{"compound": "SrSeO4 (strontium selenate)", "space_group": "#63", "method": "r2SCAN+SOC", "valence spin splitting [meV]": 0.00, "valence spin splitting coefficient α [eV Å]": 0.00, "conduction spin splitting [meV]": 0.00, "conduction spin splitting coefficient α [eV Å]": 0.00}
{"compound": "Th3N4 (thorium(IV) nitride)", "space_group": "#166", "method": "r2SCAN+SOC", "valence spin splitting [meV]": 0.00, "valence spin splitting coefficient α [eV Å]": 0.00, "conduction spin splitting [meV]": 0.00, "conduction spin splitting coefficient α [eV Å]": 0.00}
{"compound": "Sn2SeBrCl", "space_group": "#13", "method": "r2SCAN+SOC", "valence spin splitting [meV]": 0.00, "valence spin splitting coefficient α [eV Å]": 0.00, "conduction spin splitting [meV]": 0.00, "conduction spin splitting coefficient α [eV Å]": 0.00}
{"compound": "Tl3PaGe2Te6", "space_group": "#12", "method": "r2SCAN+SOC", "valence spin splitting [meV]": 0.00, "valence spin splitting coefficient α [eV Å]": 0.00, "conduction spin splitting [meV]": 0.00, "conduction spin splitting coefficient α [eV Å]": 0.00}
{"compound": "Rb2N2Te", "space_group": "#15", "method": "r2SCAN+SOC", "valence spin splitting [meV]": 0.00, "valence spin splitting coefficient α [eV Å]": 0.00, "conduction spin splitting [meV]": 0.00, "conduction spin splitting coefficient α [eV Å]": 0.00}
{"compound": "NaMg2NpO6", "space_group": "#146", "method": "r2SCAN+SOC", "valence spin splitting [meV]": 83, "conduction spin splitting [meV]": 23}
{"compound": "Cu2CdGeSe2S2", "space_group": "#5", "method": "r2SCAN+SOC", "valence spin splitting [meV]": 4, "valence spin splitting coefficient α [eV Å]": 0.24, "conduction spin splitting [meV]": 2, "conduction spin splitting coefficient α [eV Å]": 0.25}
{"compound": "SrTa2O6 (strontium metatantalate)", "space_group": "#12", "method": "r2SCAN+SOC", "valence spin splitting [meV]": 0.00, "valence spin splitting coefficient α [eV Å]": 0.00, "conduction spin splitting [meV]": 0.00, "conduction spin splitting coefficient α [eV Å]": 0.00}
{"compound": "FrBiSe2", "space_group": "#166", "method": "r2SCAN+SOC", "valence spin splitting [meV]": 0.00, "valence spin splitting coefficient α [eV Å]": 0.00, "conduction spin splitting [meV]": 0.00, "conduction spin splitting coefficient α [eV Å]": 0.00}
{"compound": "TeSeO", "space_group": "#11", "method": "r2SCAN+SOC", "valence spin splitting [meV]": 0.00, "valence spin splitting coefficient α [eV Å]": 0.00, "conduction spin splitting [meV]": 0.00, "conduction spin splitting coefficient α [eV Å]": 0.00}
{"compound": "Ba3Sr3As2P4", "space_group": "P-62m", "method": "r2SCAN+SOC", "valence spin splitting [meV]": 0.00, "conduction spin splitting [meV]": 0.00}
{"compound": "Cs6H2ClF3", "space_group": "#12", "method": "r2SCAN+SOC", "valence spin splitting [meV]": 0.00, "valence spin splitting coefficient α [eV Å]": 0.00, "conduction spin splitting [meV]": 0.00, "conduction spin splitting coefficient α [eV Å]": 0.00}
{"compound": "KBe2AlF8", "space_group": "#166", "method": "r2SCAN+SOC", "valence spin splitting [meV]": 0.00, "valence spin splitting coefficient α [eV Å]": 0.00, "conduction spin splitting [meV]": 0.00, "conduction spin splitting coefficient α [eV Å]": 0.00}
{"compound": "(H3O)2C2O2N8", "space_group": "#12", "method": "r2SCAN+SOC", "valence spin splitting [meV]": 0.00, "valence spin splitting coefficient α [eV Å]": 0.00, "conduction spin splitting [meV]": 0.00, "conduction spin splitting coefficient α [eV Å]": 0.00}
{"compound": "SrTiGe2O7", "space_group": "#5", "method": "r2SCAN+SOC", "valence spin splitting [meV]": 0.00, "conduction spin splitting [meV]": 18}
{"compound": "C13H13F3O3S", "space_group": "#9", "method": "r2SCAN+SOC", "valence spin splitting [meV]": 0.00, "conduction spin splitting [meV]": 0.00}
{"compound": "K2Li2CeO4", "space_group": "#12", "method": "r2SCAN+SOC", "valence spin splitting [meV]": 0.00, "valence spin splitting coefficient α [eV Å]": 0.00, "conduction spin splitting [meV]": 0.00, "conduction spin splitting coefficient α [eV Å]": 0.00}
{"compound": "Mg2GaPN4", "space_group": "#31", "method": "r2SCAN+SOC", "valence spin splitting [meV]": 0.00, "conduction spin splitting [meV]": 0.00}
{"compound": "Pb3As2Te2S4", "space_group": "R-3m", "method": "r2SCAN+SOC", "valence spin splitting [meV]": 0.00, "valence spin splitting coefficient α [eV Å]": 0.00, "conduction spin splitting [meV]": 0.00, "conduction spin splitting coefficient α [eV Å]": 0.00}
{"compound": "K6OCl4", "space_group": "R-3c", "method": "r2SCAN+SOC", "valence spin splitting [meV]": 0.00, "valence spin splitting coefficient α [eV Å]": 0.00, "conduction spin splitting [meV]": 0.00, "conduction spin splitting coefficient α [eV Å]": 0.00}
{"compound": "AsPS3", "space_group": "#46", "method": "r2SCAN+SOC", "valence spin splitting [meV]": 0.00, "conduction spin splitting [meV]": 28}
{"compound": "Li4MgGe2S7", "space_group": "Cc", "method": "r2SCAN+SOC", "valence spin splitting [meV]": 0.00, "conduction spin splitting [meV]": 3}
{"compound": "rutile-type zirconium dioxide", "method": "r2SCAN+SOC", "valence spin splitting [meV]": 0.00, "valence spin splitting coefficient α [eV Å]": 0.00, "conduction spin splitting [meV]": 0.00, "conduction spin splitting coefficient α [eV Å]": 0.00}
{"compound": "TeSe2", "space_group": "C2/m", "method": "r2SCAN+SOC", "valence spin splitting [meV]": 0.00, "valence spin splitting coefficient α [eV Å]": 0.00, "conduction spin splitting [meV]": 0.00, "conduction spin splitting coefficient α [eV Å]": 0.00}